CsO3Cl (R3m, No. 160) by WC → volume of the unit cell (hexagonal axes, Z = 3) 281.3 Å³
In2GaAlAs4 (R3m, No. 160) by LDA → cell volume V (hexagonal axes) 596.5 Å³, number of atoms in the cell 24
CoNi3 (P6_3/mmc, No. 194) by EAM (force field) → unit-cell volume 90.25 Å³, number of formula units Z 2, volume per atom 11.28 Å³
Sr2CoPd3Al4 (P-4m2, No. 115) by r2SCAN (remark: doubtful) → unit-cell volume 198.2 Å³, number of atoms in the cell 10